DFT results

Q: What does GFN1-xTB (tight binding) give for NiSi [P63/mmc]?
A: The unit cell volume is 65.87 Å³, the number of formula units Z is 2 and the volume per atom is 16.47 Å³.

Task: estimate the MACE-MPA-0 (machine-learned potential) result for Bi-I.
Answer: unit cell volume (hexagonal axes, 6 atoms) 221.8 Å³ and volume per atom 36.97 Å³

Task: estimate the r2SCAN result for BeAl$_{2}$SiN$_{4}$ [No. 31].
Answer: unit cell volume 150.1 Å³, number of atoms in the cell 16 and volume per atom 9.380 Å³

Task: estimate the r2SCAN result for NaLi3Nb4O12 [Im-3m].
Answer: unit cell volume 487.4 Å³ and number of atoms in the cell 40